PET-OMat-S (machine-learned potential) gives Sn2CGe [P3m1] a conventional cell volume of 181.5 Å³, a number of atoms in the cell of 8 and a volume per atom of 22.69 Å³.
DFT (r2SCAN) gives CuInSn [Amm2] a conventional cell volume (6 atoms) of 123.9 Å³.
BEEF-vdW predicts that Gd2Si2O7 [P21/c] has a unit cell volume (44 atoms) of 546.9 Å³.
MACE-MPA-0 (machine-learned potential) predicts that CuAuSr2 [R3m] has a unit-cell volume (hexagonal axes) of 413.6 Å³ and a number of atoms in the cell of 12.
PET-OMat-S (machine-learned potential) predicts that ZnIrSr2 [P2_1/m] has a volume of the unit cell (Z = 2) of 225.6 Å³.
PBE+D3(BJ) gives palladium disulfide [P-3m1] a cell volume V (Z = 1) of 49.65 Å³.
DFT (r2SCAN) gives Al2FeTa6 [P-62m] a volume of the conventional unit cell (9 atoms) of 149.9 Å³ and a volume per atom of 16.66 Å³.
DFT (LDA) predicts that antiperovskite Sr3SnO [Pm-3m] has a cell volume V of 127.5 Å³ and a number of formula units Z of 1.